Computed values

We ran optB88-vdW on GePb4C in P3m1 and found that its conventional cell volume is 168.0 Å³ and its number of atoms in the cell is 6.
When orthorhombic Ag3HfH7 in Fmm2 is calculated with SevenNet-l3i5 (machine-learned potential) (remark: doubtful: it relaxed to a cell whose proportions differ from the given one's by over 8%), the conventional cell volume (Z = 4) is 443.9 Å³.
We ran r2SCAN+rVV10 on monoclinic Rb3CuAu2Bi2 in C2/m and found that its conventional cell volume (16 atoms) is 516.0 Å³ and its volume per atom is 32.25 Å³.
When monoclinic Sr3LaMn4O10 in Pm is calculated with r2SCAN+U, the conventional cell volume is 231.7 Å³ and the number of atoms in the cell is 18.
When rhombohedral Li2BaMg2Si2 in R-3m is calculated with SevenNet-0 (machine-learned potential), the conventional cell volume (hexagonal axes, 21 atoms) is 473.4 Å³.
When monoclinic Si2Te3S in Cm is calculated with r2SCAN+rVV10, the conventional cell volume is 394.9 Å³ and the number of formula units Z is 2.
When rhombohedral Cu6Pb in R-3m is calculated with SG4, the conventional cell volume (hexagonal axes, Z = 3) is 284.9 Å³.
When A15 Nb3Ga in Pm-3n is calculated with HISS, the conventional cell volume (Z = 2) is 136.0 Å³.
When tetragonal Na2TlPSe4 in I-42m is calculated with r2SCAN+SOC, the conventional cell volume (Z = 2) is 452.9 Å³.
We ran PET-OMat-S (machine-learned potential) on rhombohedral Fe6MnCo2 in R-3 and found that its conventional cell volume (hexagonal axes, Z = 3) is 309.4 Å³.
We ran SevenNet-l3i5 (machine-learned potential) on tetragonal Cs2AlH5 in P4/mmm and found that its conventional cell volume is 162.7 Å³, its number of atoms in the cell is 8 and its volume per atom is 20.33 Å³.
When orthorhombic FeCo4Pt6Zn in Pmm2 is calculated with SevenNet-l3i5 (machine-learned potential), the conventional cell volume is 163.6 Å³ and the number of atoms in the cell is 12.
We ran r2SCAN meta-GGA on Cs4KLiGa2F12 in R-3m and found that its conventional cell volume (hexagonal axes, 60 atoms) is 1054 Å³.
We ran r2SCAN meta-GGA on TiNbO3N in P21/c and found that its conventional cell volume is 246.5 Å³ and its number of atoms in the cell is 24.
We ran r2SCAN meta-GGA on orthorhombic CuPd2Se2 in Ibam and found that its conventional cell volume (Z = 4) is 335.2 Å³ and its volume per atom is 16.76 Å³.
When RhPSe in P213 is calculated with r2SCAN+rVV10, the conventional cell volume (12 atoms) is 196.1 Å³ and the volume per atom is 16.34 Å³.
When rhombohedral InScZnO4 in R3m is calculated with DFT (PBEsol), the conventional cell volume (hexagonal axes) is 262.7 Å³, the number of atoms in the cell is 21 and the volume per atom is 12.51 Å³.
When LiZrCoPb in P42/mmc is calculated with DFT (PBEsol), the conventional cell volume is 128.2 Å³ and the number of atoms in the cell is 8.
We ran r2SCAN meta-GGA on cubic YbIrF6 in Fm-3m and found that its conventional cell volume (Z = 4) is 567.7 Å³.
When cubic Na3Ag5Se4 in P-43m is calculated with DFT (PBE), the conventional cell volume (12 atoms) is 278.8 Å³ and the volume per atom is 23.23 Å³.
When monoclinic BiSb3S6 in P2_1/m is calculated with r2SCAN+rVV10, the conventional cell volume is 495.2 Å³ and the number of atoms in the cell is 20.
We ran WC on orthorhombic Sr2AgAuAsPO8 in Amm2 and found that its conventional cell volume (Z = 2) is 404.1 Å³.
We ran DFT (PBEsol) on cubic RuRhP in F-43m and found that its conventional cell volume (Z = 4) is 166.3 Å³.
When Mn3Ni in P-4m2 is calculated with r2SCAN meta-GGA, the conventional cell volume is 52.36 Å³ and the number of atoms in the cell is 4.